formula  symmetry  case  functional  remark  result
BaMg<sub>2</sub>P<sub>2</sub>  P-3m1  (0001) face, top layer Mg, then P, from the bulk band edges  HSE06  -  valence band maximum below the vacuum level 4.27 eV
La<sub>3</sub>Ga<sub>5</sub>SnO<sub>14</sub>  P321  Al<sub>Sn</sub> defect, Δμ at the growth limit of lowest defect ΔH<sub>f</sub>  r2SCAN with HSE06 band edges  further charges may be stable; By its imaginary polar vibration the perfect crystal would distort at 0 K, and these numbers are for the undistorted form  formation energy in the -1 charge state with the Fermi level at the valence band maximum 3.09 eV
Sc3Se2S2  C2/m  -  r2SCAN  -  bulk modulus 67 GPa
TlTbS<sub>2</sub>  R-3m  free holes  r2SCAN + SOC  -  thermoelectric power (TEP) at 900 K with doping of 1e+18 per cubic centimetre 523 uV/K; thermoelectric power (TEP) at 900 K with doping of 1e+19 per cubic centimetre 327 uV/K; thermoelectric power (TEP) at 900 K with doping of 1e+20 per cubic centimetre 152 uV/K